Task: estimate the DFT-r2SCAN result for monoclinic Cs5AgF6 in C2/m, #12.
Answer: cell volume V 609.6 Å³ and number of formula units Z 2

Q: What does DFT-PBEsol give for orthorhombic Sc4BiTeS2 in Pmmm, #47?
A: The cell volume V is 172.9 Å³ and the number of atoms in the cell is 8.

Q: What does DFT-PBE give for LaNi2P2 in I4/mmm?
A: The cell volume V (10 atoms) is 155.2 Å³.

Task: estimate the r²SCAN+rVV10 result for orthorhombic Rb2PbCl4 in Pbam, #55.
Answer: cell volume V (14 atoms) 464.8 Å³

Q: What does DFT-r2SCAN give for TaPd5Zn in P4/mmm?
A: The cell volume V (Z = 1) is 109.2 Å³.

Task: estimate the DFT-r2SCAN result for monoclinic InSnF3 in C2/m, #12.
Answer: cell volume V (20 atoms) 419.0 Å³

Q: What does DFT-PBEsol give for tetragonal Ti4VGa5 in P4/mmm, #123?
A: The cell volume V is 147.4 Å³ and the number of formula units Z is 1.

Task: estimate the DFT-PBEsol result for rhombohedral AgTaO3 in R-3c, #167.
Answer: cell volume V (hexagonal axes, Z = 6) 359.1 Å³ and volume per atom 11.97 Å³

Q: What does HSEsol give for orthorhombic FrCs3Cl4 in Cmmm, #65?
A: The cell volume V is 669.5 Å³, the number of atoms in the cell is 16 and the volume per atom is 41.85 Å³.

Q: What does r²SCAN+rVV10 give for rhombohedral Cs4SrSn3Se9 in R3, #146?
A: The cell volume V (hexagonal axes) is 1784 Å³, the number of atoms in the cell is 51 and the volume per atom is 34.99 Å³.

Task: estimate the r²SCAN+rVV10 result for BaSn2S5 in Pccn.
Answer: cell volume V (Z = 4) 809.9 Å³ and volume per atom 25.31 Å³

Q: What does r²SCAN+U give for orthorhombic FeTi11O24 in Immm, #71?
A: The cell volume V (72 atoms) is 751.0 Å³ and the volume per atom is 10.43 Å³.

Task: estimate the DFT-r2SCAN result for tetragonal Er3Ga2 in I4/mcm, #140.
Answer: cell volume V 1920 Å³, number of atoms in the cell 80 and volume per atom 24.00 Å³

Q: What does DFT-r2SCAN give for tetragonal RbOH in I4/m, #87?
A: The cell volume V (Z = 8) is 356.4 Å³ and the volume per atom is 14.85 Å³.

Q: What does PET-OMat-S (machine-learned potential) give for SrRuGe3 in I4mm?
A: The cell volume V is 208.9 Å³ and the number of formula units Z is 2.

Task: estimate the MACE-MPA-0 (machine-learned potential) result for cubic Rh3Au in Pm-3m, #221.
Answer: cell volume V 59.99 Å³ and number of atoms in the cell 4

Task: estimate the r²SCAN+rVV10 result for trigonal SbNi8CuSn2 in P3m1, #156.
Answer: cell volume V (12 atoms) 151.3 Å³

Q: What does PET-OMat-S (machine-learned potential) give for CuGaSeTe in Cc?
A: The cell volume V (16 atoms) is 404.7 Å³.

Q: What does PET-OMAD-S (machine-learned potential) give for rhombohedral Sn3Ge3C2 in R3m, #160?
A: The cell volume V (hexagonal axes) is 452.6 Å³ and the number of atoms in the cell is 24.

Q: What does BLYP give for RbScTiO4 in I4mm?
A: The cell volume V (Z = 2) is 224.8 Å³.

Task: estimate the DFT-PBEsol result for Hg2AlBi5 in Cm.
Answer: cell volume V (Z = 2) 444.4 Å³

Q: What does AM05 give for tetragonal PbTiO3 in P4mm (remark: doubtful: it relaxed to a cell whose proportions differ from the given one's by over 8%)?
A: The cell volume V is 66.38 Å³, the number of formula units Z is 1 and the volume per atom is 13.28 Å³.

Task: estimate the MACE-MPA-0 (machine-learned potential) result for orthorhombic TaNbP2 in Pmm2, #25.
Answer: cell volume V (4 atoms) 61.99 Å³

Q: What does DFT-PBEsol give for Ta2MoN3 in R32?
A: The cell volume V (hexagonal axes, Z = 3) is 187.4 Å³.